Li-Nb-Rh-In compound LiNbRhIn [No. 216], lattice fixed to that of LiNbRhAl by r2SCAN -> νH 0.316, aggregate compressional wave velocity VP 6.125 km s⁻¹, polycrystalline transverse sound velocity 3.176 km s⁻¹, Debye characteristic temperature from elastic data 435.6 K
Hf3TaN [Pm-3m] by PBEsol -> νH 0.258, aggregate compressional wave velocity VP 4.767 km s⁻¹, polycrystalline transverse sound velocity 2.720 km s⁻¹, Debye characteristic temperature from elastic data 349.8 K
Ti-Ni compound TiNi2 [No. 227] by HSE06 -> νH 0.330, aggregate compressional wave velocity VP 6.381 km s⁻¹, polycrystalline transverse sound velocity 3.215 km s⁻¹, Debye characteristic temperature from elastic data 466.3 K